Calculated properties

When Sb on Te's site in wurtzite MgTe in P63mc is calculated with r²SCAN+rVV10 with HSE06 band edges, the transition level above valence band (0/-1) is 1.17 eV and the transition level below conduction band (0/-1) is 2.21 eV.
We ran r²SCAN + spin-orbit coupling on CB electrons in stannite-type copper magnesium tin selenide (remark: The undoped crystal's own electrons and holes change the coefficient by 10 μV/K or more up to 10¹⁸ per cm³ at 600 K and up to 10¹⁹ at 900 K, and the second set's often at heavier doping and lower temperature too. Those values hang on the gap, and on giving electrons and holes the same relaxation time. r2SCAN usually makes a gap too narrow. HSE06 gives these bands a gap of 0.91 eV) and found that its Seebeck coefficient at 300 K (doping 1e+18 per cm³) is -167 μV/K, its Seebeck coefficient at 300 K (doping 1e+19 per cm³) is -64 μV/K and its Seebeck coefficient at 300 K (doping 1e+20 per cm³) is -37 μV/K.
We ran hybrid DFT (HSE06) on the V(N)-F(O) associate in disilicon dinitride oxide in Cmc2_1 (remark: F_O–v_N(0) can rearrange into a lower defect; F_O–v_N can rearrange into a lower defect; v_N can rearrange into a lower defect) and found that its binding energy (positive if they attract) (F_O(+1) + v_N(-1) → F_O–v_N(0)) is 1.82 eV.
When YTeO3(NO3) in Cmce is calculated with r²SCAN+rVV10, the elastic constant (C44) is 20.5 GPa, the elastic constant (C55) is 36.0 GPa and the elastic constant (C66) is 10.8 GPa.
We ran r²SCAN+rVV10 on Ti(0001) on YAlO3(100) (orthorhombic perovskite structure) (remark: this method failed its lab check) and found that its work of separation is 2.54 J/m², its work of adhesion (at most twice the metal's surface energy) is 2.54 J/m² and its contact angle is 87 degrees.
When HoH3 in P-3c1 is calculated with hybrid DFT (HSE06) (remark: 4f levels left out), the calculated band gap is 0.18 eV.
We ran DFT (r2SCAN) on Gd2Ni2In in Cmmm and found that its volume is 20.7 Å³/atom.
We ran r²SCAN+rVV10 on melt-quenched amorphous B37H32C31 (2.208 g/cm3) (remark: a learned potential made the glass; the glass is under strong stress; this method failed its lab check; its conductivities tend to be low) and found that its Allen-Feldman thermal conductivity at 300 K is 1.38 W/(m K) and its thermal diffusivity at 300 K is 0.585 mm²/s.